DFT results

crystal  method  remark  result
Rh3Hf gate electrode on a-Al2O3  r²SCAN with HSE06 band edges  a learned potential made the glass; doubtful  Schottky barrier height for holes 4.01 eV
crystalline ZrC on amorphous HfO2 with 2 O/nm² between them  r²SCAN with HSE06 band edges  a learned potential made the glass; doubtful  Schottky barrier height for holes 4.492 eV
Mn3Mo gate electrode on a-HfO2  r²SCAN with HSE06 band edges  a learned potential made the glass; doubtful  Schottky barrier height for holes 3.865 eV
CdTa on amorphous HfO2  r²SCAN with HSE06 band edges  a learned potential made the glass; doubtful  Schottky barrier height for holes 4.204 eV
crystalline NiRh gate electrode on a-HfO2, with 2 interfacial O atoms per nm²  r²SCAN with HSE06 band edges  a learned potential made the glass; doubtful  Schottky barrier height for holes 2.799 eV
Pt(111)/ML BiOI junction  r²SCAN+rVV10 with HSE06 band edges  this method failed a lab check: a barrier's change between two contacts, against spectra  Schottky barrier height for holes 2.162 eV
Ti3Ni gate electrode on a-SiO2  r²SCAN with HSE06 band edges  a learned potential made the glass; doubtful  Schottky barrier height for holes 5.502 eV
interface between a-SiO2 and Ge(001)  r²SCAN with HSE06 band edges  the glass was annealed by switching bonds; this method missed its lab check  valence band offset (barrier for holes) 2.84 eV; internal photoemission barrier 3.72 eV